{"formula": "double perovskite Ba₂ScNbO₆", "xc": "r²SCAN", "lowest zone-centre optic mode frequency (negative when imaginary) [1/cm]": 104.0, "mean phonon thermal conductivity κ_ph at a temperature of 300 K [W/m-K]": 6.925, "directionally averaged lattice thermal conductivity at 300 K without isotope scattering [W/m-K]": 6.944}